DFT results

magnesium cobalt sulfide in No. 227 by r²SCAN -> unit cell volume 929.0 Å³, number of atoms in the cell 56
Cr2SnTe5 in P3 by r²SCAN+rVV10 -> unit cell volume 2025 Å³, number of atoms in the cell 72, volume per atom 28.13 Å³
HfSe<sub>2</sub>I<sub>2</sub> in No. 12 by r²SCAN+D3(BJ)-ATM -> unit cell volume 653.1 Å³, number of atoms in the cell 20
Mo<sub>6</sub>CoSe<sub>8</sub> in No. 148 by GGA-PBE -> unit cell volume (hexagonal axes) 902.1 Å³, number of atoms in the cell 45